DFT results

Q: What does PET-OMat-S (machine-learned potential) give for Fe5Ge [P-3m1]?
A: The unit cell volume is 70.14 Å³ and the number of atoms in the cell is 6.

Task: estimate the PET-OMat-S+D3(BJ) (machine-learned potential) result for Al3Ga2InP6 [Pm].
Answer: unit cell volume (Z = 1) 252.1 Å³